Computed values

When Zn$_2$Si$_2$SbP$_3$ (C2, monoclinic) is calculated with phonons at Γ and the response to a field (r²SCAN), the low-frequency dielectric constant used as input to AMSET is 12.5 and the effective POP energy is 43 meV.

When erbium cobalt boride (ErCo3B2) (P6/mmm, no. 191) is calculated with r²SCAN, the Co-site V$_{zz}$ is 4.47 ×10²¹ V/m², the EFG asymmetry parameter η at the Co site is 0.56, the unsigned quadrupole coupling constant (QCC) of Co is 45.4 MHz, the position of the highest-frequency peak in the cobalt NQR spectrum is 9.41 MHz, the B-site V$_{zz}$ is -0.25 ×10²¹ V/m² and the EFG asymmetry parameter η at the B site is 0.04.

When nickel at the copper position (Ni$_{Cu}$) in Hf$_3$Cu (P4/mmm, tetragonal) (1 out of 8) is calculated with HSE, the electronic DOS in a window of about ±0.4 eV centered on the Fermi energy is 0.702 states/eV per atom.

When Si$_7$C (P-43m, cubic) is calculated with HSE, the lattice thermal conductivity along the a axis at 300 K from the Boltzmann transport equation with HSE06 is 95.39 W/(m·K), the lattice contribution to the thermal conductivity along b at 300 K (Boltzmann transport, HSE06 hybrid functional) is 95.39 W/(m·K), the HSE06 κ$_{ph}$(300 K) along the crystallographic c axis from the Peierls–Boltzmann equation is 95.39 W/(m·K), the Λ$_{50}$ at 300 K (phonon BTE, HSE06) is 262.2 nm, the directionally averaged lattice thermal conductivity κ$_L$ of the isotopically pure crystal at 300 K from the HSE06 phonon BTE is 100.57 W/(m·K) and the τ$_{4ph}$⁻¹/τ$_{tot}$⁻¹ for heat-carrying phonons at T = 300 K (HSE06, Boltzmann equation) is 4.7 %.

We ran r²SCAN+rVV10 with HSE06 band edges on the hexagonal tungsten diselenide (0001)/orthorhombic calcium orthostannate (010) interface and found that its VBO (WSe$_2$ − Ca$_2$SnO$_4$) is 1.43 eV and its CBO (WSe$_2$ − Ca$_2$SnO$_4$) is -1.62 eV.

We ran r²SCAN on Sr$_2$Pt$_3$AuSb$_4$ (P-4m2, tetragonal) and found that its E$_f$ is -0.80 eV/atom.

When Lu$_2$CuO$_4$ (I4/mmm, tetragonal) is calculated with PBEsol+DMFT, the calculated bandgap is 0.00 eV.

We ran r²SCAN on Y$_3$GeSe$_2$ (Immm, orthorhombic) and found that its E$_f$ is -1.82 eV/atom.

We ran r²SCAN+rVV10 on cubic tin telluride (100) covered by trigonal tin disulfide (0001) and found that its interfacial work of separation is 0.37 J/m2, its closest atomic contact across the interface is 3.32 Å and its interface dipole is 0.99 eV.

When Na$_9$GdSi$_4$S$_{12}$ (C2, monoclinic) is calculated with r²SCAN shifted to the HSE06 gap, the refractive index in the long-wavelength limit is 2.02, the high-frequency dielectric constant is 4.09, the index of refraction at 589 nm is 2.08, the long-wavelength birefringence is 0.085, the birefringence at 589 nm is 0.093 and the Abbe value is 24.

When zirconium at the bismuth position (Zr$_{Bi}$) in Bi$_3$InSn$_2$Se$_8$ (C2/m, monoclinic) (2a site at x = 0, y = 0, z = 0, growth conditions giving the lowest defect formation energy) is calculated with r²SCAN+rVV10 with HSE06 band edges, the E$_{form}$ (E$_F$ at midgap) is 0.27 eV.

We ran r²SCAN on Li2MgSi (P-43m) and found that its formation energy relative to the convex hull is 7 meV per atom, its cohesive energy is 2.66 eV/atom and its crystal density is 1.72 g/cm^3.

When C24H16F4I2N2 (P-1) is calculated with rVV10 (remark: doubtful), the reciprocal of the direction-averaged inverse hole effective mass is 3.191 m_e.

When SrCa2Zn2 (Cmmm) is calculated with r²SCAN, the ε″ (interband, 0.5 eV) is 57, the ε″ (interband, 0.75 eV) is 40, the ε″ (interband, 1 eV) is 25, the ε″ (interband, 1.25 eV) is 17, the ε″ (interband, 1.5 eV) is 12 and the ε″ (interband, 2 eV) is 5.5.

When p-type carriers in BaSrGaGeN (P2$_1$/m, monoclinic) is calculated with HSE06 + spin-orbit coupling, the thermoelectric power at 300 K and a carrier density of 1e+18 cm⁻³ is 457 μV K⁻¹, the thermoelectric power at 300 K and a carrier density of 1e+19 cm⁻³ is 265 μV K⁻¹, the thermoelectric power at 300 K and a carrier density of 1e+20 cm⁻³ is 104 μV K⁻¹ and the thermoelectric power at 300 K and a carrier density of 1e+21 cm⁻³ is 12 μV K⁻¹.

When the (110) facet of La$_5$Cu$_4$Zn (P4/mmm, tetragonal) (d$_{slab}$ = 10.2 Å) is calculated with GGA-PBEsol, the calculated bandgap is 0.00 eV.